{"compound": "MgCd2Zn3S6", "space_group": "P3m1", "method": "r²SCAN", "frequency of the lowest Γ-point optical mode (negative values denote imaginary frequencies) [cm-1]": 31.23, "average κ_L at 300 K [W/mK]": 8.684, "lattice contribution to the thermal conductivity normal to the c axis at 300 K [W/mK]": 10.06, "isotropic average of the lattice thermal conductivity tensor at 300 K in the absence of isotopic disorder [W/mK]": 9.025}
{"compound": "TiCr5Ga2", "space_group": "P-4m2", "method": "r²SCAN", "site-resolved magnetic moment (Ti) [μ_B]": -0.78, "site-resolved magnetic moment (Ga) [μ_B]": -0.04}